Simulation summary

## YAg(SO₄)₂ (P2₁/m, #11)
DFT-r2SCAN results
ratio of bulk modulus to shear modulus: 3.29
longitudinal speed of sound: 4.04 km s⁻¹
transverse elastic wave velocity v_t: 1.88 km s⁻¹
average sound velocity: 2.12 km s⁻¹
Debye characteristic temperature: 266 K
minimal lattice thermal conductivity (k_min): 0.77 W m⁻¹ K⁻¹

## W₁₁Mo₅ intermetallic (Pm, #6), neutral vacancy on the molybdenum sublattice (site 3 of 4), 32-atom simulation cell
DFT-r2SCAN results
density of states within about 0.4 eV of the Fermi energy: 0.472 states/eV per atom

## Na₅AgGe₂S₇ (C2/c, #15)
DFT-r2SCAN results
r.m.s. amplitude of vibration of sodium parallel to the a axis at 298 K: 0.175 Å
root-mean-square displacement of sodium atoms along b at 298 K: 0.170 Å
Na c-axis RMS displacement at 298 K: 0.163 Å
r.m.s. amplitude of vibration of silver parallel to the a axis at 298 K: 0.287 Å
root-mean-square displacement of silver atoms along b at 298 K: 0.145 Å
Ag c-axis RMS displacement at 298 K: 0.163 Å

## Ca₂Ag₃ intermetallic (Cmce, #64)
DFT-r2SCAN results
L*: 90
CIELAB red-green coordinate a*: -1
yellowness (b*): 4
colour coordinate C* (CIELAB): 4

## Mn₃Ir₅ intermetallic (Cmmm, #65)
DFT-r2SCAN results
density of states at the Fermi level: 0.77 per eV per atom

## barium magnesium silver germanide Ba₂Mg₃AgGe₄ (P4̄m2, #115), neutral vacancy on the barium sublattice, Ba-rich chemical potentials
DFT-r2SCAN results
E_form: 3.11 eV

## copper indium aluminum sulfide Cu₂InAlS₄ (I4̄2m, #121)
DFT-PBEsol results
calculated lowest direct band-gap energy E_dir: 0.530 eV

## titanium copper oxide Ti₃Cu₂O (P4₁32, #213)
DFT-r2SCAN results
remark: the magnetic order is undecided
largest atomic magnetic moment: 0.43 μB
saturation magnetisation μ_0M_s: 0.00 T
magnitude of the spin polarization at the Fermi level: 0.00 %
energy advantage of parallel spin alignment over the best alternative arrangement: -4 meV per magnetic atom

## BaGe₇P₁₂ (R3̄, #148)
DFT-r2SCAN results
bandgap temperature coefficient dE_g/dT at 300 K: -0.45 meV/K
ΔE_g(ZPR): -88 meV
E_g(300 K) − E_g(static lattice): -178 meV
change in band gap from 0 to 300 K: -90 meV
mean optical dielectric constant: 11.40

## Sc₄In₅Ga₂ intermetallic (P2/m, #10)
DFT-r2SCAN results
electric field gradient V_zz at Ga: -2.44 ×10²¹ V/m²
quadrupole asymmetry parameter for gallium: 0.55
magnitude of the Ga quadrupole coupling constant: 10.1 MHz
frequency of the uppermost Ga NQR line: 5.30 MHz

## AgIn3 (R-3m)
DFT-r2SCAN results
volume per atom: 23.6 Å³/atom

## sillimanite (Al₂SiO₅)
DFT-r2SCAN results
highest longitudinal-optic (LO) polar mode frequency: 1233 cm^-1

## EuGd(PO₄)₂ (I4̄m2, #119)
DFT-r2SCAN results
E(VB) − E(VB−1) in the spin channel of the valence-band maximum: 0.01 eV
energy distance to the opposite-spin VBM: 0.17 eV

## Zr5CdPb3 (P63/mcm)
DFT-r2SCAN results
absorptive part of the interband relative permittivity at 3 eV: 14
absorptive part of the interband relative permittivity at 5 eV: 12

## manganese sulfide (MnS) (Amm2, #38)
DFT-r2SCAN results
Mn–S nearest-neighbor distance: 2.35 Å

## La5Zn4Sn (P4/mmm)
DFT-r2SCAN results
mean net atomic charge of La from Bader analysis: 1.14 e
mean net atomic charge of Zn from Bader analysis: -1.11 e
mean net atomic charge of Sn from Bader analysis: -1.26 e

## MnRh5In4 (P4/mmm)
DFT-r2SCAN results
number of 3d electrons per manganese atom in filled states: 5.4
band center ε_3d − E_F of occupied Mn states: -2.74 eV
number of 4d electrons per rhodium atom in filled states: 8.5
band center ε_4d − E_F of occupied Rh states: -2.54 eV
number of 5s electrons per indium atom in filled states: 1.0
band center ε_5s − E_F of occupied In states: -7.00 eV

## magnesium cadmium mercury telluride MgCd₆HgTe₈ (Pm, #6), phosphorus dopant on a tellurium site (site 7 of 8), on 1 of 16 sublattice sites
DFT-r2SCAN results
lattice parameter along the a axis: 7.925 Å
b-axis lattice constant: 4.604 Å
c-axis lattice parameter: 15.29 Å
mean distance between the dopant and its 4 nearest neighbours: 2.512 Å
atomic volume change ΔΩ/Ω_0: -2.208 %

## AuSb₂O₆ (C2/m, #12)
r2SCAN+rVV10 results
largest atomic magnetic moment: 0.50 μB
saturation magnetisation μ_0M_s: 0.00 T
energy advantage of parallel spin alignment over the best alternative arrangement: -51.6 meV per magnetic atom

## Ag₅AuZn₆ intermetallic (Immm, #71)
DFT-r2SCAN results
L*: 84
CIELAB red-green coordinate a*: 7
yellowness (b*): 7
colour coordinate C* (CIELAB): 10

## barium antimonide BaSb (P6̄2m, #189)
PET-MAD-S 1.6 (machine-learned potential) results
volume per atom: 42.9 Å³/atom

## cubic RuAl(100)/orthorhombic SrHfO₃(010) junction
r2SCAN+rVV10 results
remark: this method failed a lab check: work of separation
interface separation energy: 2.97 J/m²

## Nb₂MoRh intermetallic (P4/mmm, #123)
DFT-r2SCAN results
rigidity modulus: 74.2 GPa
Young's modulus E: 201 GPa
Poisson's ratio: 0.35
crystallographic density D_x: 9.78 g cm⁻³
bulk modulus: 227 GPa
elastic anisotropy (universal index): 0.13

## copper hafnium telluride Cu₄HfTe₄ (I4̄2m, #121)
r2SCAN + SOC results
remark: The undoped crystal's own electrons and holes change the coefficient by 10 μV/K or more up to 10¹⁸ per cm³ at 900 K, and the second set's often at heavier doping and lower temperature too. Those values hang on the gap, and on giving electrons and holes the same relaxation time. r2SCAN usually makes a gap too narrow. HSE06 gives these bands a gap of 1.88 eV
undoped electrical conductivity over relaxation time along the a axis at 900 K: 0.0030 ×10¹⁸ per Ω m s
relaxation-time-normalized electrical conductivity of the undoped crystal parallel to the c axis at 900 K: 0.0038 ×10¹⁸ per Ω m s